r2SCAN run on CeCo4B (space group P6/mmm) finished: energy above hull = 40 meV/atom, cohesive energy = 5.03 eV/atom, states at Fermi level = 0.84 per eV per atom, unenhanced Sommerfeld coefficient = 11.88 mJ/(mol K²), density = 8.66 g/cm³
r2SCAN run on La2RhGe (space group P21/m) finished: energy above hull = 80 meV/atom, cohesive energy = 5.14 eV/atom, states at Fermi level = 0.59 per eV per atom, unenhanced Sommerfeld coefficient = 5.56 mJ/(mol K²), density = 7.12 g/cm³
r2SCAN run on LaPd4Ga8 (space group I4/mmm) finished: energy above hull = 80 meV/atom, cohesive energy = 3.88 eV/atom, states at Fermi level = 0.31 per eV per atom, unenhanced Sommerfeld coefficient = 9.4 mJ/(mol K²), density = 8.57 g/cm³
r2SCAN run on Ca2InGaN2 (space group P4mm) finished: energy above hull = 70 meV/atom, cohesive energy = 3.94 eV/atom, states at Fermi level = 0.13 per eV per atom, unenhanced Sommerfeld coefficient = 1.80 mJ/(mol K²), density = 4.76 g/cm³
r2SCAN run on Fe2CoGaC (space group C2/m) finished: energy above hull = 202 meV/atom, cohesive energy = 4.85 eV/atom, states at Fermi level = 0.50 per eV per atom, unenhanced Sommerfeld coefficient = 5.95 mJ/(mol K²), density = 7.63 g/cm³
r2SCAN run on Mg6CoSn2 (space group P-62m) finished: energy above hull = 125 meV/atom, cohesive energy = 2.44 eV/atom, states at Fermi level = 0.47 per eV per atom, unenhanced Sommerfeld coefficient = 9.90 mJ/(mol K²), density = 3.91 g/cm³, formation energy with spin-orbit coupling = -0.049 eV/atom
r2SCAN run on CaAuIn2 (space group Cmcm) finished: energy above hull = 0.0 meV/atom, cohesive energy = 3.21 eV/atom, states at Fermi level = 0.27 per eV per atom, unenhanced Sommerfeld coefficient = 2.52 mJ/(mol K²), density = 8.20 g/cm³, formation energy with spin-orbit coupling = -0.654 eV/atom
r2SCAN run on CaMgRu2Ge2 (space group P4mm) finished: energy above hull = 16 meV/atom, cohesive energy = 4.51 eV/atom, states at Fermi level = 0.40 per eV per atom, unenhanced Sommerfeld coefficient = 5.58 mJ/(mol K²), density = 6.02 g/cm³